Formula	Symmetry	Method	Result
rhombohedral Mn1 Ni1 O2	R-3m	DFT-r2SCAN	volume of the unit cell (hexagonal axes) 117.4 Å³; number of atoms in the cell 12
Ga2SeS	P2/m	r²SCAN+D4	unit cell volume 185.8 Å³; number of formula units Z 2